Calculations on Ba$_2$AuGaTe$_5$ in No. 36 with hybrid DFT (HSE06) yield a theoretical SOC-corrected band gap of 0.00 eV. With phonons at Γ and the response to a field (r²SCAN+rVV10), we obtain for YAgTe2 in P-421m a static permittivity entered in the AMSET transport calculation of 17.2 and an effective polar optical phonon energy of 21 meV.